C₃N₂H₄I (space group C2/m) by r2SCAN+D3(BJ) → unit cell volume 501.1 Å³, number of formula units Z 4, volume per atom 12.53 Å³
Mg₃SrO₄ (space group Cmmm) by rigid-ion Morse (force field) → unit cell volume 183.0 Å³, number of formula units Z 2
GaOCl (space group Pmmn) by SCAN+rVV10 → unit cell volume 95.24 Å³, number of atoms in the cell 6, volume per atom 15.87 Å³
Li₆BaZn₂ (space group P4/mmm) by DFT (PBEsol) → unit cell volume (Z = 1) 197.6 Å³
AgCu (space group P4/nmm) by r2SCAN meta-GGA → unit cell volume 57.61 Å³, number of formula units Z 2, volume per atom 14.40 Å³
NbNO (space group C2/m) by DFT (PBEsol) → unit cell volume 320.8 Å³, number of atoms in the cell 24, volume per atom 13.37 Å³
KMg₄As₃ (space group P4/mmm) by r2SCAN meta-GGA → unit cell volume (Z = 1) 203.9 Å³, volume per atom 25.49 Å³
Sn₃Si₅ (space group I-42m) by HSE12 → unit cell volume (16 atoms) 399.6 Å³